{"formula": "SnCu2TeS2", "sg": "Cmc21, No. 36", "xc": "DFT (r2SCAN)", "density [g cm⁻³]": 5.37, "energy relative to competing phases [meV per atom]": 54, "cohesive energy per atom [eV/atom]": 3.50, "density of states at the Fermi level [per eV per atom]": 0.01}
{"formula": "NbLi4KO5", "sg": "P-1, No. 2", "case": "Mg-on-Li substitution, 2i position, fractional coordinates 0.16, -0.0, 0.38", "xc": "r²SCAN with HSE06 band edges", "remark": "further charges may be stable", "(+/0) donor level above the valence band [eV]": 4.66, "(+/0) donor level below the conduction band [eV]": 0.93}
{"formula": "lanthanum(III) molybdate", "sg": "C2/c, No. 15", "xc": "DFT (r2SCAN)", "principal component of the electric field gradient at the lanthanum site [×10²¹ V/m²]": -7.31, "La-site field-gradient asymmetry parameter": 0.36, "magnitude of e²qQ/h at the La site [MHz]": 36.4, "highest pure quadrupole resonance frequency of lanthanum [MHz]": 7.70}
{"formula": "LiCdPSe4", "sg": "I-4", "xc": "MGGAC", "hole eff. mass (directional harmonic avg.) [m_0]": 0.940}
{"formula": "(031)-oriented Nb6Si5 surface", "sg": "Ibam, No. 72", "xc": "DFT (r2SCAN)", "E_surf [J/m2]": 2.16}
{"formula": "AlIn5N4P2", "sg": "R3, No. 146", "xc": "DFT (r2SCAN)", "formation energy per atom [eV/atom]": -0.18}
{"formula": "MnCu3Cs2F12", "sg": "R-3m, No. 166", "xc": "r²SCAN+U", "formation energy per atom [eV/atom]": -2.42}
{"formula": "NpNiAgO6", "sg": "P-31c, No. 163", "xc": "r²SCAN+U", "modulus of the Ag atomic spin moment with SO coupling [μB]": 0.52, "modulus of the Ni atomic spin moment with SO coupling [μB]": 1.42, "net spin moment with SOC [μB per formula unit]": 0.22}
{"formula": "Al4PtNi15", "sg": "P4/mmm, No. 123", "xc": "r²SCAN + SOC", "magnetic anisotropy constant K [MJ/m³]": -3.06, "magnetic anisotropy ΔE [meV per magnetic atom]": -0.27, "spin magnetization μ₀M [T]": 0.33}
{"formula": "KTe2O6", "sg": "R-3m, No. 166", "xc": "DFT (r2SCAN)", "B0 [GPa]": 105}
{"formula": "Co2HfMg", "sg": "P4/mmm, No. 123", "xc": "DFT (r2SCAN)", "worst-axis resistivity scaling figure of merit ρ0 × λ [×10⁻¹⁶ Ω m²]": 40.6}
{"formula": "HgGeSe", "sg": "P21/m", "case": "(010) surface, 9.9 Å film", "xc": "hybrid DFT (HSE06)", "theoretical band-gap energy [eV]": 0.42}
{"formula": "W2Si", "sg": "P42/mnm", "xc": "DFT (r2SCAN)", "shear modulus of elasticity [GPa]": 137, "E-modulus [GPa]": 354}
{"formula": "In2Li2GeSe6", "sg": "Cc, No. 9", "xc": "r²SCAN+rVV10", "number of electrons in occupied 5s states per In atom": 1.0, "band center ε_5s − E_VBM of occupied In states [eV]": -5.53, "number of electrons in occupied 5p states per In atom": 1.6, "number of electrons in occupied 4s states per Ge atom": 1.2, "band center ε_4s − E_VBM of occupied Ge states [eV]": -9.26, "number of electrons in occupied 4p states per Ge atom": 2.3}
{"formula": "amorphous Si–Ca–O–N (26.7 at.% Si, 13.8 at.% Ca, 44 at.% O and 15.5 at.% N)", "xc": "r²SCAN+rVV10", "remark": "a learned potential made the glass", "isochoric specific heat capacity from harmonic phonons at 100 K [kJ/(kg K)]": 0.263, "isochoric specific heat capacity from harmonic phonons at 150 K [kJ/(kg K)]": 0.414, "isochoric specific heat capacity from harmonic phonons at 200 K [kJ/(kg K)]": 0.537, "isochoric specific heat capacity from harmonic phonons at 250 K [kJ/(kg K)]": 0.636, "isochoric specific heat capacity from harmonic phonons at 300 K [kJ/(kg K)]": 0.718, "isochoric specific heat capacity from harmonic phonons at 400 K [kJ/(kg K)]": 0.837}
{"formula": "CaGeP", "sg": "P4/nmm, No. 129", "xc": "DFT (r2SCAN)", "shear modulus of elasticity [GPa]": 25.3, "E-modulus [GPa]": 65.5, "Poisson's ratio ν": 0.29, "density [g cm⁻³]": 3.49, "modulus of hydrostatic compression [GPa]": 53.0}
{"formula": "Zn2AgMg", "sg": "I-4m2, No. 119", "xc": "DFT (r2SCAN)", "nearest-neighbour Ag–Zn distance [Å]": 2.78, "nearest-neighbour Mg–Ag distance [Å]": 2.78, "nearest-neighbour Mg–Zn distance [Å]": 2.78}
{"formula": "Be2Li3NaTe2S2", "sg": "Cm, No. 8", "xc": "DFT (PBEsol)", "electron effective mass m* [m_0]": 0.49}
{"formula": "BiSbSe3", "sg": "P21/m", "xc": "DFT (r2SCAN)", "mean atomic volume [Å³ per atom]": 30.7}
{"formula": "KCs5S6", "sg": "Amm2, No. 38", "xc": "TPSS", "electron effective mass m* [m_0]": 0.60}
{"formula": "Ag2Pd3Te8", "sg": "C2/m", "xc": "r²SCAN+rVV10", "nearest-neighbour Pd–Te distance [Å]": 2.67, "nearest-neighbour Ag–Te distance [Å]": 2.77}
{"formula": "Pt2Pd2SiGe", "sg": "P3m1, No. 156", "case": "SL with (m, n) = (1, 1)", "xc": "PET-OMat-S (machine-learned potential)", "mean atomic volume [Å³ per atom]": 15.8}
{"formula": "Hg2TeCl3", "sg": "P21/c, No. 14", "xc": "r²SCAN+D4", "net magnetic moment μ [μ_B/atom]": 0.00}
{"formula": "C15H10Br2N2O2", "sg": "P-1, No. 2", "xc": "r²SCAN+rVV10", "number of electrons in occupied 2p states per N atom": 3.4, "band center ε_2p − E_VBM of occupied N states [eV]": -4.11, "number of electrons in occupied 4p states per Br atom": 5.0, "band center ε_4p − E_VBM of occupied Br states [eV]": -3.35}